Calculated properties

[r2SCAN+rVV10] C15H10N2OS (P-1, #2): magnitude of CQ(S) = 36.9 MHz, highest ν_NQR(S) = 20.5 MHz
[r2SCAN meta-GGA] La4SnSb (C2/c, #15), 121Sb Mössbauer spectrum: δIS (Sb, rel. to InSb) = 1.22 mm/s, signed quadrupole coupling constant (QCC) of Sb = -3.85 mm/s, electric field gradient (EFG) Vzz at antimony nuclei = 8.77 ×10²¹ V/m², electric field gradient asymmetry η at the antimony nucleus = 0.30
[r2SCAN meta-GGA] Zr4Fe3Rh (Pmmm, #47): mean Bader atomic volume of zirconium = 14.4 Å3, mean Bader atomic volume of iron = 18.3 Å3, mean Bader atomic volume of rhodium = 22.2 Å3
[r2SCAN+U] Ca4MgGa8O17 (P1, #1), NM calculation: ΔEf = -2.58 eV atom⁻¹
[r2SCAN meta-GGA] AgZnF3 (R-3, #148), neutral V(Ag), μ_Ag at the Ag-rich limit: formation energy of the unrelaxed defect = 1.72 eV, total moment difference (final − initial) = 1 Bohr magnetons
[r2SCAN meta-GGA] Sr2YPtO6 (P21/c, #14): phonon free energy Fph(50 K) = 55 meV/atom, phonon free energy Fph(100 K) = 53 meV/atom, phonon free energy Fph(200 K) = 41 meV/atom, phonon free energy Fph(298 K) = 20 meV/atom, phonon free energy Fph(600 K) = -81 meV/atom, phonon free energy Fph(1000 K) = -271 meV/atom
[r2SCAN meta-GGA] CaPtInSn (Cmc21, #36): bulk modulus = 76 GPa
[r2SCAN meta-GGA] MgPd2PtO6 (Cmmm), at 300 K: third-order anharmonic force in classically sampled thermal configurations as a percent of the harmonic force = 13, percentage contribution of four-phonon processes to the scattering of heat-carrying phonons = 9, percentage of lattice thermal conductivity from wave-like tunnelling = 1
[r2SCAN+rVV10] C16H17NO5S (P-1, #2): ΔEf = -0.22 eV atom⁻¹
[PET-OMAD-S (machine-learned potential)] TiTa2Si2 (P4/mbm), Ge substituting for Si, 1 in 12: substitution energy E_sub = 0.62 eV
[r2SCAN meta-GGA] Nb5Ge (Cmmm, #65) (remark: metallic, and in good metals electrons carry most of the heat): carrier thermal conductivity at 300 K according to the Wiedemann–Franz law = 16 W/m·K, Pugh ratio (K/G) = 3.58, longitudinal sound velocity vL = 5.35 km s⁻¹, transverse elastic wave velocity vt = 2.41 km s⁻¹, average sound velocity = 2.72 km s⁻¹, Debye temperature = 312 K, minimum lattice thermal conductivity κ_min = 0.84 W/m·K
[r2SCAN meta-GGA] LaRh4Bi (F-43m, #216): atomic volume = 18.3 A^3/atom
[r2SCAN+rVV10 with HSE06 band edges] bilayer with MoS2 on top of MoxW1−xSe2 (x = 0.75): conduction band step from Mo0.75W0.25Se2 to MoS2 = -0.408 eV
[HSE06 with spin–orbit coupling] Si1−xGex (x = 0.1875)/Si1−xSnx (x = 0.0625) interface, coherently strained to (001)-oriented Si0.9375Sn0.0625: conduction band step from Si0.8125Ge0.1875 to Si0.9375Sn0.0625 = -0.007 eV, valence band step from Si0.9375Sn0.0625 to Si0.8125Ge0.1875 = -0.004 eV, calculated band gap of Si0.8125Ge0.1875 = 0.969 eV, calculated band gap of Si0.9375Sn0.0625 = 0.959 eV
[vdW-DF3-opt2] Sn2Si3Ge3 (Cm, #8): atomic volume = 24.5 A^3/atom
[r2SCAN with HSE06 band edges] half-Heusler ZrCoBi, V(Zr), growth conditions giving the lowest defect formation energy (remark: further charges may be stable): charge-state 0 formation energy (EF at the VB maximum) = 1.96 eV, charge-state -1 formation energy (EF at the VB maximum) = 2.54 eV, charge-state -2 formation energy (EF at the VB maximum) = 3.56 eV, charge-state -3 formation energy (EF at the VB maximum) = 4.56 eV, charge-state -4 formation energy (EF at the VB maximum) = 5.70 eV
[r2SCAN meta-GGA] SrAg2TiS4 (I222, #23): atomic volume = 22.9 A^3/atom
[r2SCAN+U+rVV10] Cs2AgMnCl5 (Cmc21, #36): total magnetic moment per atom = 0.00 μB/atom
[r2SCAN meta-GGA] Sc4Co3Au (P4/mmm, #123): Sc 3d PDOS at EF (states/eV/Sc atom) = 0.39, Co 3d PDOS at EF (states/eV/Co atom) = 0.15, Au 5d PDOS at EF (states/eV/Au atom) = 0.074
[r2SCAN meta-GGA] LiBr (P63/mmc, #194): bulk modulus = 28 GPa [measured: LiBr (rocksalt, Fm-3m): bulk modulus 23.8 GPa (293 K)]
[HSE06 with spin–orbit coupling] löllingite-type RuAs2: intrinsic S at 600 K = 313 μV K⁻¹, intrinsic S at 900 K = 167 μV K⁻¹
[r2SCAN+D3(BJ)-ATM] AgInCl3Br (P1, #1): electron effective mass = 0.50 mₑ
[HSE06 with spin–orbit coupling] AgGaP2S6 (C2, #5), electrons: maximum power factor divided by relaxation time at 300 K with a Seebeck coefficient magnitude of at least 100 μV/K = 2.4 ×10¹⁰ W/(m K² s), maximum power factor divided by relaxation time at 600 K with a Seebeck coefficient magnitude of at least 100 μV/K = 6.7 ×10¹⁰ W/(m K² s)
[r2SCAN with HSE06 band edges] Y2(CN2)3 (C2/m), interstitial N, in equilibrium with the phases into which the crystal would decompose (remark: further charges may be stable): charge-state +2 formation energy (EF at the VB maximum) = 2.62 eV, charge-state +1 formation energy (EF at the VB maximum) = 2.89 eV, charge-state 0 formation energy (EF at the VB maximum) = 4.09 eV, charge-state -1 formation energy (EF at the VB maximum) = 6.10 eV, charge-state -2 formation energy (EF at the VB maximum) = 9.25 eV